Simulation summary

β-Ag2Te in P21/c by HSE06 -> conventional cell volume 280.3 Å³, number of atoms in the cell 12
Ba3GaO5 in I4/mcm by r2SCAN -> conventional cell volume (36 atoms) 620.3 Å³
RhAuIn3 in P3m1 by r2SCAN -> conventional cell volume 102.2 Å³, number of formula units Z 1
hexagonal Sm3CuGeS7 in P63 by r2SCANh -> conventional cell volume 508.8 Å³, number of formula units Z 2
rhombohedral LiGaTiGeO6 in R3 by PBEsol -> conventional cell volume (hexagonal axes, 30 atoms) 289.8 Å³, volume per atom 9.660 Å³
orthorhombic Sc7Co2Te2 in Imm2 by r2SCAN -> conventional cell volume 468.8 Å³, number of formula units Z 2
tetragonal NaAg2TaTe4 in I-42m by r2SCAN+rVV10 -> conventional cell volume (Z = 2) 484.2 Å³, volume per atom 30.26 Å³
orthorhombic LiCa2IrN2 in Pmmm by r2SCAN -> conventional cell volume (Z = 1) 98.28 Å³
orthorhombic Ag2CuSbS4 in Pmn21 by HSE06 -> conventional cell volume 364.5 Å³, number of formula units Z 2
trigonal Rb2LiIrH6 in P-3m1 by HSE06 -> conventional cell volume (Z = 1) 154.3 Å³, volume per atom 15.43 Å³
rhombohedral Ga5P2As2Sb in R3m by GFN1-xTB (tight binding) -> conventional cell volume (hexagonal axes) 728.7 Å³, number of atoms in the cell 30
CsNa2P in R3m by PBEsol -> conventional cell volume (hexagonal axes) 406.7 Å³, number of formula units Z 3